First-principles data

orthorhombic ZrPI [Pmmn, No. 59]; r2SCAN+D4; E_form: -1.14 eV atom⁻¹
wurtzite aluminum arsenide [P6_3mc, No. 186], +3% biaxial strain parallel to (0001); CHGNet 0.3.0 (machine-learned potential); minimum optical phonon frequency ω_min at the Γ point (imaginary modes negative): 25.26 1/cm
orthorhombic strontium zinc oxide (SrZnO2) [Pnma, No. 62], ion: Mn2+; r2SCAN+U, scaled to measurement; Mn²⁺ luminescence energy from r2SCAN+U: 2.20 eV
hcp hafnium [P6_3/mmc, No. 194], +1% biaxial strain parallel to (0001); DFT-PBEsol; unit-cell parameter a: 3.191 angstrom; length of lattice vector c: 4.964 angstrom; ρ_calc: 13.54 g/cm³; ⟨d_NN⟩: 3.091 angstrom; shortest bond length from Hf to its first coordination sphere: 3.091 angstrom; maximum first-shell Hf–neighbour separation r_max: 3.191 angstrom [experimental value: unstrained Hf (hexagonal, P63/mmc): a = 3.206, c = 5.087 Å; unstrained Hf (α, hexagonal, P63/mmc): density = 13.31 g/cm³ (293 K)]
tetragonal CsMgInBi2 [I-4m2, No. 119]; r2SCAN+rVV10; E_form: -0.47 eV atom⁻¹
orthorhombic AlSiAs [Pnma, No. 62]; HSE06+D3; calculated minimum direct band gap: 1.41 eV; ρ_calc: 3.34 g/cm³
monoclinic TaNbO5 [P2/m, No. 10], strained +0.75% in shear between [001] and [010]; DFT-r2SCAN; directional harmonic mean hole mass ⟨1/m_h*⟩⁻¹: 1.728 m_0; energy difference ΔE with respect to the unstrained lattice: -0.061 meV per atom; tangential stress: 0.234 GPa
hexagonal TaOs3SiB [P-62m, No. 189], compare: mixture; RPBE; RPBE equilibrium volume: 13.11 Å3/atom; RPBE formation energy: -0.396 eV atom⁻¹
hexagonal ordered W0.5Mo0.5S2 [P-6m2, No. 187]; r2SCAN+D4; closest approach in energy of the top valence band to the next lower band around the VBM: 0.58 eV; effective hole mass m_h* along the direction of smallest mass: 0.68 m_0; maximum eigenvalue of the hole effective-mass tensor: 0.88 m_0; energy separation between the highest and second-highest valence bands at the VBM k-point: 1.12 eV; average in-plane hole effective mass: 0.68 m_0
orthorhombic Na2AuAs [Cmcm, No. 63]; DFT-r2SCAN; ρ_calc: 5.89 g/cm³; ΔE vs. competing phases: -76 meV per atom; cohesive energy: 2.70 eV atom⁻¹
trigonal LiCaScN2 [P3m1, No. 156]; r2SCAN+rVV10; maximum electromechanical coupling coefficient k_t²: 3.6 %; maximum longitudinal piezoelectric coefficient d_33: 8.6 pC/N; maximum longitudinal piezoelectric stress coefficient: 0.87 C m⁻²; maximum e31,f: 0.77 C m⁻²; largest g_33 over all crystal orientations: 68.4 mV m/N; maximum energy harvesting figure of merit e31,f²/ε: 4.8 GPa
tetragonal LuNiBC [P4/nmm, No. 129]; DFT (LDA); DOS near E_F (about ±0.2 eV): 0.197 states/eV per atom
orthorhombic thorium oxyfluoride (ThOF2) [Pnma, No. 62]; DFT-HSE06; calculated bandgap: 6.93 eV
Y5Ni2Si7 [Amm2]; DFT-r2SCAN; E_form: -0.82 eV atom⁻¹
tetragonal Li4MnCl6F [I-4m2, No. 119]; DFT-r2SCAN; net magnetic moment μ: 0.33 μB/atom
CuAu-ordered GaAlAs2 [P-4m2], +0.8% uniaxial strain along [001]; DFT-PBEsol; incompressibility: 70 GPa
Na2CuMnF6 [P21/c]; DFT-r2SCAN (remark: the magnetic order is undecided); net magnetic moment μ: 0.40 μB/atom
cubic Au4Cd9 [I-43m, No. 217], NM calculation; DFT-r2SCAN; average volume per atom: 19.9 Å3/atom
rhombohedral Sb [R-3m], +0.5% uniaxial strain along [1-100]; DFT-PBEsol (remark: doubtful); DOS near E_F (about ±0.2 eV): 0.081 states/eV per atom; Drude plasma energy ħω_p averaged over directions: 2.473 eV; product of resistivity and electron mean free path, averaged over directions: 75.73 10⁻¹⁶ Ω m²
trigonal RbCd2Bi2 [P-3m1, No. 164]; DFT-r2SCAN; ρ_calc: 6.66 g/cm³; cohesive energy: 1.72 eV atom⁻¹; total DOS at the Fermi energy: 0.49 per eV per atom
Al2AsSb [P-4m2], -1% biaxial strain in the (001) plane; DFT-PBEsol; single-crystal elastic constant C33: 98.99 GPa; single-crystal elastic constant C44: 42.44 GPa; energy difference ΔE with respect to the unstrained lattice: 1.546 meV per atom; mean biaxial stress (tension positive): -0.960 GPa; Hill-averaged Poisson ratio: 0.278; polycrystalline longitudinal sound velocity: 5.189 km/s
tetragonal LaIrGe [P4/nmm, No. 129]; DFT-PBE; ρ_calc: 10.02 g/cm³; ΔE vs. competing phases: 38 meV per atom; cohesive energy: 5.89 eV atom⁻¹; total DOS at the Fermi energy: 0.50 per eV per atom
KBaSb [P63/mmc]; r2SCAN+rVV10; electron effective mass for density of states calculations: 0.55 m_0; electron effective mass in the lightest direction: 0.21 m_0; effective electron mass m_n* in the direction of largest mass: 0.47 m_0; CB to CB+1 separation ΔE at the CBM k-point: 0.41 eV; DOS effective mass m_d* for holes: 0.27 m_0; effective hole mass m_h* along the direction of smallest mass: 0.12 m_0
monoclinic NaDyTi2O6 [P2_1/m, No. 11]; DFT-r2SCAN (remark: without LO-TO splitting); top zone-centre optical mode: 820 1/cm